Computed values

Cu3IrCa2 (R-3m); r²SCAN; K0 100 GPa
Ga6Fe6Y (Immm); r²SCAN; K0 127 GPa
Ag5Ca2 (Ibam); r²SCAN; K0 57 GPa
Al3Ti4 (P6/mmm); r²SCAN+rVV10; K0 125 GPa
Ti2Co3Zn (P-3m1); SevenNet-0 (machine-learned potential); K0 187 GPa
BiCdS2Br (C2/m); r²SCAN; K0 39 GPa
Na2KSb (Fm-3m); r²SCAN+rVV10; K0 22 GPa
RuHfSc (Amm2); r²SCAN; K0 122 GPa
Ru3CoCa2Ge4 (P-4m2); r²SCAN; K0 107 GPa
Al4GaAu3La2 (P-4m2); r²SCAN; K0 99 GPa
Ta2B (I4/mcm); r²SCAN; K0 261 GPa
GaPdSm (Pnma); r²SCAN; K0 97 GPa
BaNiP2O7 (P-1); r²SCAN+U; K0 63 GPa
CrV2TaN4 (R3m); PET-OMat-S (machine-learned potential); K0 260 GPa
HoNiSn (P-62m); r²SCAN; K0 105 GPa
CdCu2SiTeS3 (Cm); r²SCAN; K0 71 GPa